Crystal & Symmetry & Theory & Computed onset above band gap [eV] & Onset of direct absorption at 10 per μm [eV] & Direct absorption at 589 nm [per μm] & Efficiency of an ideal solar cell 0.5 μm thick by direct absorption [%] \\
\hline
LiMo$_3$O$_4$(PO$_4$)$_3$ & P$\bar{1}$ & r²SCAN+U shifted to the HSE06 gap & 0.95 & 4.48 & 0.00 & 7.2 \\